Simulation summary

MACE-MPA-0 (machine-learned potential) predicts that BaHf3O6 in P4/mmm (remark: without LO-TO splitting) has a highest phonon wavenumber at q = 0 (without LO–TO splitting) of 722 cm^-1.